DFT results

compound; space group; functional; result
B2 lithium auride; -; PBE; "volume of the conventional unit cell 30.53 Å³; number of atoms in the cell 2"
Mn2CoGa; No. 225; r²SCAN; "unit cell volume (Z = 4) 208.2 Å³; volume per atom 13.01 Å³"
LiBO2; I-42d; r²SCAN; "unit cell volume 114.1 Å³; number of atoms in the cell 16"
Fe2Co3Pt4; C2/m; EAM (force field); "volume of the conventional unit cell 226.9 Å³; number of atoms in the cell 18"
Zr2NiZn; No. 123; HSE06; "volume of the unit cell 69.34 Å³; number of atoms in the cell 4; volume per atom 17.34 Å³"
LaIrAl6; P4/mmm; PBEsol; "volume of the conventional unit cell 153.0 Å³; number of atoms in the cell 8"
Zr10Pb7; No. 162; PET-OMat-S (machine-learned potential); "unit cell volume 405.6 Å³; number of formula units Z 1; volume per atom 23.86 Å³"
La11Ni4In9; No. 65; PBEsol; "volume of the conventional unit cell (48 atoms) 1247 Å³; volume per atom 25.97 Å³"
Sn3GeO8; No. 115; PET-OMat-S+D3(BJ) (machine-learned potential); "unit cell volume 158.2 Å³; number of formula units Z 1; volume per atom 13.18 Å³"
Ca2RuPtO6; No. 12; mBEEF; unit cell volume (20 atoms) 229.4 Å³
InHgBi2As2; No. 6; HSE12; "volume of the unit cell 164.5 Å³; number of atoms in the cell 6"
Zr5TlB8Bi; No. 156; r2SCAN+rVV10; "unit-cell volume 200.5 Å³; number of atoms in the cell 15"
boron monophosphide (BP); No. 187; PBEsol; "unit cell volume 20.38 Å³; number of atoms in the cell 2"
Sr2ZnWO6; Fm-3m; PBEsol; unit cell volume (40 atoms) 498.3 Å³
Te4SbAs3I4; No. 8; r2SCAN+D3(BJ); "unit cell volume 822.3 Å³; number of formula units Z 2"
SbGaTe3; No. 11; r2SCAN+D3(BJ); "cell volume 332.4 Å³; number of atoms in the cell 10"
diyttrium trisulfide (Y2S3); No. 164; HSE12; "unit cell volume 116.5 Å³; number of formula units Z 1; volume per atom 23.31 Å³"
SnGe; No. 194; GFN1-xTB (tight binding); "conventional cell volume 85.56 Å³; number of formula units Z 2; volume per atom 21.39 Å³"
Na2Ca4Ni3ScO12; No. 5; r²SCAN; cell volume (Z = 2) 499.0 Å³
HfZnGaAl; No. 47; r²SCAN; "volume of the conventional unit cell 64.76 Å³; number of formula units Z 1"
Pb2I3Cl; No. 164; r2SCAN+rVV10; "unit-cell volume (12 atoms) 486.5 Å³; volume per atom 40.54 Å³"
SrBi3; No. 12; r²SCAN; cell volume (Z = 4) 594.2 Å³
Ti2GeO6; No. 21; PBE+U; "volume of the unit cell 353.4 Å³; number of formula units Z 2"
LaZnAuAg; No. 160; mBEEF; "unit cell volume (hexagonal axes) 267.2 Å³; number of atoms in the cell 12"
ThCd16Ge15As32; No. 81; HSEsol; cell volume (Z = 1) 1599 Å³
MnNiO2; C2/m; PBEsol; volume of the conventional unit cell (Z = 2) 75.36 Å³
calcium tellurite (CaTeO3); No. 59; HSE06+D3; "cell volume V (10 atoms) 146.5 Å³; volume per atom 14.65 Å³"
MgGaN; No. 129; AM05; "unit cell volume 74.80 Å³; number of formula units Z 2; volume per atom 12.47 Å³"
VNi2; No. 63; r2SCAN+rVV10; "volume of the conventional unit cell 133.3 Å³; number of formula units Z 4"
AgAlGeSe4; No. 82; r2SCAN+rVV10; unit cell volume (Z = 2) 347.5 Å³
Na6Ag6ClF23; No. 8; r²SCAN; volume of the conventional unit cell (Z = 2) 980.6 Å³
C6H6GaIO2; No. 2; r2SCAN+D3(BJ); "cell volume V 397.0 Å³; number of atoms in the cell 32"